Computed values

* Ca2GeO4 in P-3m1: rigid-ion Morse (force field) cell volume 198.6 Å³, number of atoms in the cell 14, volume per atom 14.18 Å³
* YScAlN₃ in P3m1, No. 156: PET-MAD-S 1.6 (machine-learned potential) cell volume 68.20 Å³, number of formula units Z 1
* Ca₈Cd₂As₂S₇ in R3̄m, No. 166: r2SCAN+rVV10 cell volume (hexagonal axes) 1324 Å³, number of atoms in the cell 57, volume per atom 23.23 Å³
* Ni₂NBr in P3m1, No. 156: LDA cell volume (Z = 1) 53.34 Å³
* SrMo2O7 in C2: r2SCAN cell volume (20 atoms) 413.6 Å³
* Al2Ga2SbAs3 in Pmm2: optB88-vdW cell volume (8 atoms) 205.2 Å³
* Hg₇S₅Se₂ in I4̄m2, No. 119: PBEsol cell volume 739.9 Å³, number of formula units Z 2, volume per atom 26.43 Å³
* alpha-GeTe in R3m, No. 160: PBEsol cell volume (hexagonal axes, Z = 3) 157.3 Å³